Computed values

- tetragonal mercury cadmium fluoride Hg4CdF12 (space group I4/mmm): r²SCAN volume of the conventional unit cell 603.5 Å³, number of formula units Z 2, volume per atom 17.75 Å³
- monoclinic lead iron bismuth oxide Pb2FeBiO6 (space group C2/m): r²SCAN (remark: not the ground state) volume of the unit cell 273.0 Å³, number of formula units Z 2